Calculated properties

monoclinic Ba2Pd2Zn3 in No. 12 by r²SCAN → convex hull distance ΔE_hull 20 meV/atom, energy of cohesion 2.87 eV per atom, electronic DOS g(EF) 0.46 per eV per atom, unenhanced Sommerfeld coefficient γ 7.56 mJ/(mol K²), crystal density 6.87 g/cc
orthorhombic C6H8MnN10O2 in No. 41 by r2SCAN+rVV10 → constant-volume heat capacity at 50 K 59 J/(mol K), constant-volume heat capacity at 100 K 130 J/(mol K), constant-volume heat capacity at 200 K 216 J/(mol K), constant-volume heat capacity at 298 K 284 J/(mol K), constant-volume heat capacity at 600 K 443 J/(mol K), constant-volume heat capacity at 1000 K 545 J/(mol K)
cubic TiIrCuIn in No. 216 by PBEsol+DMFT → Sommerfeld coefficient γ 8.600 mJ/(mol K²)
Ba4NiBiO8 in Cmmm, +4.5% uniaxial strain along [001], other dimensions held by PBEsol+DMFT → Sommerfeld coefficient γ 17.42 mJ/(mol K²)
ZrTiSi in P4/nmm by r²SCAN → convex hull distance ΔE_hull 9 meV/atom, energy of cohesion 5.85 eV per atom, electronic DOS g(EF) 0.47 per eV per atom, unenhanced Sommerfeld coefficient γ 3.33 mJ/(mol K²), crystal density 5.22 g/cc
orthorhombic Mn2FeAs2 in No. 72 by r²SCAN → convex hull distance ΔE_hull 44 meV/atom, energy of cohesion 3.69 eV per atom, electronic DOS g(EF) 0.21 per eV per atom, unenhanced Sommerfeld coefficient γ 2.50 mJ/(mol K²), crystal density 6.14 g/cc
monoclinic La8Co2N in No. 12 by r²SCAN → convex hull distance ΔE_hull 78 meV/atom, energy of cohesion 4.40 eV per atom, electronic DOS g(EF) 0.87 per eV per atom, unenhanced Sommerfeld coefficient γ 22.4 mJ/(mol K²), crystal density 6.35 g/cc
monoclinic Li2Ag3PuO6 in No. 12 by r²SCAN → entropy of lattice vibrations at 50 K 36 J/(mol K), entropy of lattice vibrations at 100 K 97 J/(mol K), entropy of lattice vibrations at 200 K 209 J/(mol K), entropy of lattice vibrations at 298 K 299 J/(mol K), entropy of lattice vibrations at 600 K 486 J/(mol K), entropy of lattice vibrations at 1000 K 634 J/(mol K)
monoclinic Ba7SrPt3 in No. 8 by r2SCAN+rVV10 → convex hull distance ΔE_hull 11 meV/atom, energy of cohesion 3.82 eV per atom, electronic DOS g(EF) 0.57 per eV per atom, unenhanced Sommerfeld coefficient γ 14.9 mJ/(mol K²), crystal density 5.19 g/cc, heat of formation with spin-orbit effects included -0.523 eV per atom
orthorhombic Ag5AuSn2 in No. 55 by r²SCAN → convex hull distance ΔE_hull 56 meV/atom, energy of cohesion 3.02 eV per atom, electronic DOS g(EF) 0.33 per eV per atom, unenhanced Sommerfeld coefficient γ 6.16 mJ/(mol K²), crystal density 10.71 g/cc, heat of formation with spin-orbit effects included 0.022 eV per atom
orthorhombic LaPdIn2 in No. 63 by r²SCAN → convex hull distance ΔE_hull 4 meV/atom, energy of cohesion 3.98 eV per atom, electronic DOS g(EF) 0.77 per eV per atom, unenhanced Sommerfeld coefficient γ 7.28 mJ/(mol K²), crystal density 8.26 g/cc
hexagonal YLaNi4Ga2 in No. 187 by PBEsol+DMFT → Sommerfeld coefficient γ 15.344 mJ/(mol K²)